Simulation summary

* C40 chromium disilicide, -2% biaxial strain in the (0001) plane: DFT (r2SCAN) theoretical band-gap energy 0.64 eV; vs expt.: unstrained CrSi2 (C40 hexagonal, P6222): band gap = 0.35 eV (indirect)
* Sr$_{2}$Pd$_{4}$Sn$_{3}$Sb (P$\bar{4}$m2, tetragonal): DFT (r2SCAN) unscreened free-carrier plasma energy ħω_p 4.48 eV, lowest bare plasma energy over all polarisations 2.61 eV, lowest plasmon energy ħω_pl 11.59 eV, −Re(ε)/Im(ε) at a wavelength of 633 nm 0.97, solar absorptance of an opaque sample 35 %, light transmittance τ$_{v}$ of a 10 nm layer 46 %
* K$_{3}$CmV$_{2}$O$_{8}$ (P2$_{1}$/m, monoclinic): DFT (r2SCAN) ⟨q$_{Bader}$⟩(K) 0.86 e, ⟨q$_{Bader}$⟩(Cm) 2.21 e, ⟨q$_{Bader}$⟩(V) 2.21 e, ⟨q$_{Bader}$⟩(O) -1.15 e
* Cr$_{2}$MoRu (R$\bar{3}$m, rhombohedral), on the lattice of Cr2MoFe: AM05 average DOS within approximately ±0.4 eV of the Fermi level 1.472 states/eV per atom
* ScIn3O3 (P31m): DFT (r2SCAN) total magnetic moment per atom 0.00 Bohr magnetons per atom
* C$_{8}$H$_{20}$N$_{2}$O$_{4}$ (P$\bar{1}$, triclinic): r2SCAN+rVV10 stiffness matrix element C$_{11}$ 31.3 GPa, stiffness matrix element C$_{12}$ 14.1 GPa, stiffness matrix element C$_{13}$ 10.4 GPa, stiffness matrix element C$_{22}$ 21.3 GPa, stiffness matrix element C$_{23}$ 8.7 GPa, stiffness matrix element C$_{33}$ 18.9 GPa
* Mg$_{3}$(AsO$_{4}$)$_{2}$·8H$_{2}$O (C2/m, monoclinic): r2SCAN+SOC spin splitting ΔE$_{VB}$ 0.00 meV, k-linear spin-splitting coefficient of the valence band 0.00 eV Å, conduction-electron spin splitting 0.00 meV, spin-splitting parameter α of the conduction band 0.00 eV Å
* ludlockite PbFe$_{4}$As$_{10}$O$_{22}$, +1% biaxial strain in the (001) plane: DFT (LDA) (remark: not the ground state) largest local spin magnetic moment μ$_{spin}$ 3.646 μB
* La4PtCu3 (Pm): DFT (r2SCAN) volume per atom 25.0 Å^3/atom
* BaCePb (P4/nmm): DFT (r2SCAN) Ba local moment 0.06 μB, Ce local moment 1.46 μB, Pb local moment -0.06 μB
* BaMo(PO$_{4}$)$_{2}$ (P$\bar{3}$, trigonal): hybrid DFT (HSE06) theoretical minimum direct band gap 2.11 eV
* MgAuO$_{2}$ (Cmmm, orthorhombic), at 600 K: DFT (r2SCAN) 50% thermal conductivity accumulation frequency at 100 nm grain size 99 1/cm, 90% thermal conductivity accumulation frequency at 100 nm grain size 305 1/cm
* monolayer ZrSe$_{2}$ on a Tl (0001) electrode: r2SCAN+rVV10 unrelaxed interfacial cleavage energy 0.611 J/m², interfacial spacing 2.95 Å, contact work function 3.61 eV, shift of the vacuum level caused by the 2D overlayer 1.44 eV
* C$_{12}$H$_{10}$Cl$_{2}$N$_{2}$O$_{2}$ (P$\bar{1}$, triclinic): r2SCAN+rVV10 shifted to the HSE06 gap photon energy at which the direct absorption coefficient reaches 1 μm⁻¹ 4.42 eV, theoretical onset–gap separation (E$_{onset}$ − E$_{gap}$) 0.03 eV, photon energy at which the direct absorption coefficient reaches 10 μm⁻¹ 4.86 eV, direct contribution to the absorption coefficient at 589 nm 0.00 per μm, ideal solar cell efficiency for a 0.5 μm thick absorber with direct absorption only 0.0 %
* La2Pt9Zn (Cmmm): DFT (r2SCAN) σ$_{abs}$/V for a small spherical nanoparticle in water at λ = 400–700 nm 14 μm²/μm³, σ$_{abs}$/V for a small spherical nanoparticle in water at λ = 700–1350 nm 4.2 μm²/μm³
* MgPd$_{14}$Au (Amm2, orthorhombic): DFT (r2SCAN) density of states at the Fermi energy 1.09 per eV per atom
* Cr4GeSe8 (F-43m): Boltzmann equation in r2SCAN (remark: without scattering by electrons or spins; metallic, and in good metals electrons carry most of the heat; the lattice part leaves out scattering by electrons, so may be too high) max-to-min anisotropy ratio of the phonon thermal conductivity at 300 K from r²SCAN BTE calculations 1.00, lattice contribution to the thermal conductivity along the least conducting axis at 300 K, calculated by solving the BTE with the r²SCAN functional 7.61 W/(m K), lattice thermal conductivity (κ$_{xx}$ + κ$_{yy}$ + κ$_{zz}$)/3 at 300 K in r2SCAN 7.61 W/(m K)
* AgInZrTe$_{4}$ (Cm, monoclinic): r2SCAN+rVV10 ρ 6.35 g/cm³, decomposition energy (negative if stable) 64 meV per atom, crystal binding energy relative to isolated atoms 3.69 eV per atom, DOS(E$_{F}$) 0.18 per eV per atom
* Ag$_{3}$Zn$_{2}$Ga$_{2}$ (C2/m, monoclinic): DFT (r2SCAN) ε$_{2}$ at 0.5 eV excluding the intraband (Drude) term 94, ε$_{2}$ at 0.75 eV excluding the intraband (Drude) term 70, ε$_{2}$ at 1 eV excluding the intraband (Drude) term 42, ε$_{2}$ at 1.25 eV excluding the intraband (Drude) term 30, ε$_{2}$ at 1.5 eV excluding the intraband (Drude) term 27, ε$_{2}$ at 2 eV excluding the intraband (Drude) term 19
* BaSc$_{2}$TiRu$_{2}$Ge (P4/nmm, tetragonal): DFT (r2SCAN) ρ 6.21 g/cm³, crystal binding energy relative to isolated atoms 5.18 eV per atom, DOS(E$_{F}$) 0.31 per eV per atom
* Ag$_{2}$FeGeSe$_{4}$ (Pmn2$_{1}$, orthorhombic): hybrid DFT (HSE06) theoretical band-gap energy 1.31 eV
* Te$_{17}$Se$_{12}$ (P1, triclinic): r2SCAN+rVV10 m$_{e}$* at 20° from the (010) plane normal 1.2 m₀, effective electron mass at 6° to the c direction 1.7 m₀, effective electron mass at 19° to the a direction 3.9 m₀
* Zr$_{3}$Mn/a-HfSiO$_{4}$ interface: DFT (r2SCAN) (remark: a learned potential made the glass) Φ$_{m}$ of the separated electrode 3.217 eV, work of separation with slabs frozen at the interface geometry 2.403 J/m²
* BaMnPtO$_{6}$ (P312, trigonal): DFT (r2SCAN) nearest-neighbour Mn–O distance 1.87 Å, nearest-neighbour Pt–O distance 1.95 Å, nearest-neighbour Ba–O distance 2.67 Å
* calcium-ferrite-type CaGa2O4 (Pnma), neutral Ga vacancy, site 4c at 0.06 0.25 0.39, Ga-rich: DFT (r2SCAN) unrelaxed formation energy E$_{f}$ 10.57 eV
* CaYNi$_{4}$Sn$_{2}$ (P$\bar{6}$m2, hexagonal): DFT (r2SCAN) main component V$_{zz}$ of the EFG tensor at Sn 19.7 ×10²¹ V/m², η$_{Q}$(Sn) 0.00
* Ca$_{2}$ZnO$_{2}$I$_{2}$ (C2/m, monoclinic): DFT-PBEsol volume per atom 21.9 Å^3/atom
* Na$_{3}$Sr(CO$_{3}$)(PO$_{4}$) (P2$_{1}$, monoclinic): DFT (r2SCAN) stiffness matrix element C$_{11}$ 109 GPa, stiffness matrix element C$_{12}$ 26.6 GPa, stiffness matrix element C$_{13}$ 38.3 GPa, stiffness matrix element C$_{22}$ 99.6 GPa, stiffness matrix element C$_{23}$ 32.0 GPa, stiffness matrix element C$_{33}$ 104 GPa
* Ag8SnSe6 (Pmn21): DFT (r2SCAN) (remark: it relaxed far from the starting structure) ΔE$_{f}$ -0.21 eV per atom; vs expt.: formation enthalpy = -320.4 kJ/mol, or -0.2214 eV/atom (298 K, EMF)
* NbRhCoGa (F$\bar{4}$3m, cubic): DFT-PBEsol volume per atom 13.9 Å^3/atom
* MgMnIrPt (F$\bar{4}$3m, cubic): DFT-PBEsol (remark: not the ground state; without LO-TO splitting) top zone-centre optical mode 335 1/cm
* crystalline Al/a-Al$_{2}$O$_{3}$ interface, with 2 interfacial O atoms per nm²: r2SCAN with HSE06 band edges (remark: a learned potential made the glass; doubtful) Schottky barrier to the valence band 5.102 eV